{"compound": "a-Bi2O3–ZrO2–Ta2O5 (44.7 mol% Bi2O3, 37.4 mol% ZrO2, 17.9 mol% Ta2O5)", "method": "r²SCAN+rVV10", "remark": "a learned potential made the glass; this method failed its lab check; its conductivities tend to be low", "Allen–Feldman (AF) thermal conductivity at T = 300 K [W/m-K]": 0.599, "thermal diffusivity a (T = 300 K) [mm²/s]": 0.277}
{"compound": "Ga2Au2Sn", "space_group": "P3m1, No. 156", "method": "PET-MAD-S 1.6 (machine-learned potential)", "volume [A^3/atom]": 21.3}
{"compound": "Sr2LaZn9", "space_group": "R-3m, No. 166", "method": "r²SCAN", "shear modulus G [GPa]": 21.7, "elastic modulus [GPa]": 57.7, "Poisson's ratio": 0.33, "D_calc [g/cm3]": 6.26, "bulk modulus under hydrostatic loading [GPa]": 57.0, "universal elastic anisotropy (AU)": 0.60}
{"compound": "4H-zinc sulphide", "space_group": "P63mc, No. 186", "system": "In_Zn, Wyckoff position 2a (0, 0, 0)", "method": "r²SCAN with HSE06 band edges", "remark": "further charges may be stable", "N_unpaired (q = +1)": 0.00, "N_unpaired (q = 0)": 1}